Calculated properties

| Crystal | Symmetry | Method | Result |
|---|---|---|---|
| RhAsCl₂ | P3m1 | r²SCAN+rVV10 | area-normalized exfoliation energy 15.6 meV/Å²; exfoliation energy per atom 44 meV atom⁻¹; ΔV_vac across the monolayer 0.31 eV; monolayer thickness between outermost atomic centers 4.75 angstrom |
| Sr₂Fe₃O₃S₂ | Pbam | DFT (r2SCAN) | shear modulus 44.6 GPa; tensile modulus 115 GPa; Poisson's ratio 0.29; density 5.08 g/cm3; hydrostatic bulk modulus 87.7 GPa; universal anisotropic index 1.1 |